We ran PBEsol on PbOsF₆ (space group R-3, rhombohedral) and found that its unit cell volume (hexagonal axes) is 319.6 Å³ and its number of formula units Z is 3.
We ran HSE06 on ZrSnN₂ (space group R3m, rhombohedral) and found that its unit cell volume (hexagonal axes, Z = 3) is 199.7 Å³.